Simulation summary

YLuNi2In4 (space group Amm2, No. 38) by DFT (PBEsol) → unit cell volume 315.7 Å³, number of formula units Z 2
Lu3BC3 (space group Cmcm, No. 63) by r2SCAN+rVV10 → conventional cell volume 383.0 Å³, number of formula units Z 4
double perovskite Sr2YbNbO6 by revPBE → volume of the unit cell (20 atoms) 289.2 Å³
Ti4AlGe (space group I422, No. 97) by SCAN+rVV10 → volume of the unit cell (12 atoms) 196.2 Å³
ZrSe3 (space group P21/m, No. 11) by DFT-LDA → unit cell volume (Z = 2) 179.6 Å³, volume per atom 22.45 Å³
Rb2SnMg2Te4 (space group C2/m, No. 12) by PET-OMAD-S (machine-learned potential) → cell volume V (Z = 2) 630.9 Å³
Au (space group I4/mmm, No. 139) by DFT (PBEsol) → volume of the unit cell (2 atoms) 34.83 Å³
VSe2 (space group P63/mmc, No. 194) by rVV10 → unit cell volume 250.4 Å³, number of formula units Z 4, volume per atom 20.87 Å³
Ta4Ga2CN (space group P-3m1) by r2SCAN meta-GGA → cell volume V (Z = 1) 111.0 Å³
SiAs4Te7 (space group P-3m1) by vdW-DF-cx → unit-cell volume 320.6 Å³, number of formula units Z 1, volume per atom 26.72 Å³
SrAl2O4 (space group Pnma, No. 62) by rigid-ion Morse (force field) → volume of the unit cell (28 atoms) 287.1 Å³
HfZrCN (space group R3m, No. 160) by r2SCAN meta-GGA → conventional cell volume (hexagonal axes, Z = 3) 147.8 Å³
PbO (space group Ibam) by r2SCAN meta-GGA → cell volume (16 atoms) 331.2 Å³
CrIr2Rh (space group P4/mmm, No. 123) by DFT (PBEsol) → volume of the conventional unit cell 53.34 Å³, number of atoms in the cell 4
GaAl4Sb5 (space group Imm2) by N12 → unit-cell volume (20 atoms) 572.8 Å³
K2NaAlP2 (space group Ibam, No. 72) by DFT (PBE) → volume of the conventional unit cell (Z = 4) 618.2 Å³
WGeSi2O8 (space group P3m1, No. 156) by PET-OMat-S (machine-learned potential) → volume of the conventional unit cell 253.1 Å³, number of formula units Z 1
Cd2HfZrN4 (space group P2/m) by DFT (PBEsol) → conventional cell volume 100.4 Å³, number of atoms in the cell 8, volume per atom 12.55 Å³
AuAg (space group P-6m2, No. 187) by mBEEF → conventional cell volume 42.94 Å³, number of formula units Z 1
Cd3TeSe2 (space group Cc, No. 9) by r2SCAN+rVV10 → unit cell volume (24 atoms) 727.9 Å³
Na2H3CO4F (space group P21/m, No. 11) by r2SCAN meta-GGA → conventional cell volume (Z = 2) 211.3 Å³
ZrAuCu4 (space group P6/mmm, No. 191) by DFT (PBEsol) → cell volume V (Z = 1) 85.31 Å³
ScPb (space group Cmcm) by r2SCAN meta-GGA → unit cell volume 201.3 Å³, number of formula units Z 4
PtPd2Cu (space group Cmmm, No. 65) by DFT (PBEsol) → unit cell volume (Z = 2) 111.7 Å³